First-principles data

formula & symmetry & method & remark & result \\
\hline
SnGe & F-43m & GGA-PBEsol & - & volume of the conventional unit cell 228.4 Å³; number of formula units Z 4 \\
Pd2AuCu2 & C2/m & EAM (force field) & - & volume of the conventional unit cell 141.5 Å³; number of atoms in the cell 10 \\
cubic spinel germanium nitride & - & LDA & - & volume of the conventional unit cell 548.1 Å³; number of atoms in the cell 56 \\
LaNb₂Os₂ & I4/mmm & r2SCAN+rVV10 & - & volume of the conventional unit cell 209.2 Å³; number of formula units Z 2 \\
NbO2 & P-3m1 & rev-vdW-DF2 & - & volume of the conventional unit cell 38.31 Å³; number of atoms in the cell 3 \\
calcium metagermanate (CaGeO₃) & Cmcm & r2SCAN+rVV10 & - & volume of the conventional unit cell 206.2 Å³; number of atoms in the cell 20; volume per atom 10.31 Å³ \\
CaCd₇Zn₈Se₈S₈ & P1 & r²SCAN & - & volume of the conventional unit cell 773.8 Å³; number of formula units Z 1 \\
Mg2V2Zr & I4/mmm & HSE & not the ground state; doubtful & volume of the conventional unit cell 180.8 Å³; number of atoms in the cell 10 \\
bismuth pyrotitanate (Bi₂Ti₂O₇) & Fd-3m & SevenNet-l3i5 (machine-learned potential) & - & volume of the conventional unit cell (88 atoms) 1128 Å³ \\
AlInGa2As3Sb & Amm2 & r²SCAN & - & volume of the conventional unit cell (16 atoms) 411.8 Å³ \\
Nb2Mo3 & Fmmm & r²SCAN & - & volume of the conventional unit cell 329.3 Å³; number of formula units Z 4; volume per atom 16.47 Å³ \\
TaPtSi & Pnma & GGA-PBEsol & - & volume of the conventional unit cell 179.1 Å³; number of atoms in the cell 12 \\
BaPtGe₃ & Fmm2 & HSE & - & volume of the conventional unit cell 429.8 Å³; number of atoms in the cell 20; volume per atom 21.49 Å³ \\
potassium lanthanum fluoride (KLaF₄) & P4/mmm & r²SCAN & - & volume of the conventional unit cell (Z = 1) 103.5 Å³ \\
Be₂Ti₃N₄ & R-3m & GGA-PBE & - & volume of the conventional unit cell (hexagonal axes) 236.0 Å³; number of formula units Z 3 \\
Ce₂SnO₆ & P-3m1 & GGA-PBEsol & - & volume of the conventional unit cell (Z = 1) 112.3 Å³; volume per atom 12.47 Å³ \\
wurtzite zinc telluride & - & r²SCAN & - & volume of the conventional unit cell 114.3 Å³; number of atoms in the cell 4 \\
Ba₂MnNbO₆ & I4/mmm & r2SCAN+U & - & volume of the conventional unit cell 269.2 Å³; number of formula units Z 2; volume per atom 13.46 Å³ \\
MgCu₂Zn₄ & I4/mmm & GGA-PBEsol & - & volume of the conventional unit cell (Z = 2) 196.5 Å³ \\
Al₂InGaN₃As & Amm2 & GGA-PBEsol & - & volume of the conventional unit cell (16 atoms) 230.5 Å³ \\
In₂Ga₂P₃As & Pm & r2SCAN+D3(BJ) & - & volume of the conventional unit cell 186.1 Å³; number of atoms in the cell 8; volume per atom 23.26 Å³ \\
Ga2Al3P3As2 & Imm2 & r²SCAN & - & volume of the conventional unit cell 427.0 Å³; number of formula units Z 2 \\
Mn₂Co₃Ni₃ & Pmm2 & PET-OMat-S (machine-learned potential) & - & volume of the conventional unit cell 89.05 Å³; number of atoms in the cell 8; volume per atom 11.13 Å³ \\
CsScCoF₆ & Imma & PBE+U & - & volume of the conventional unit cell (Z = 4) 631.4 Å³ \\